Simulation summary

formula  symmetry  theory  result
Zn-Ga-Sn compound Zn6Ga8Sn  R-3  r²SCAN  E above hull 107 meV/atom; crystal binding energy relative to isolated atoms 2.21 eV atom⁻¹; D(EF) 0.29 per eV per atom; γ_band 10.3 mJ/(mol K²); ρ_calc 6.71 g/cc; ΔEf with SOC 0.108 eV atom⁻¹
Sr3Ni4Ga4  I-43m  r²SCAN  E above hull 13 meV/atom; crystal binding energy relative to isolated atoms 3.63 eV atom⁻¹; D(EF) 0.48 per eV per atom; γ_band 12.5 mJ/(mol K²); ρ_calc 6.05 g/cc
calcium iridium boride (CaIr4B4)  P4_2/n  r²SCAN  E above hull 0.0 meV/atom; crystal binding energy relative to isolated atoms 6.70 eV atom⁻¹; D(EF) 0.51 per eV per atom; γ_band 10.71 mJ/(mol K²); ρ_calc 12.37 g/cc; ΔEf with SOC -0.536 eV atom⁻¹
Ho2Ni3B6  Cmmm  r²SCAN  E above hull 0.0 meV/atom; D(EF) 0.32 per eV per atom; γ_band 8.4 mJ/(mol K²); ρ_calc 8.34 g/cc; total moment (4f moments not included) 0.54 μB per formula unit